Calculated properties

1. FeTi2O5 (space group Cmcm): r2SCANh electronic band gap (r2SCANh hybrid meta-GGA) 1.35 eV, minimum direct gap minus fundamental gap from r2SCANh 0.05 eV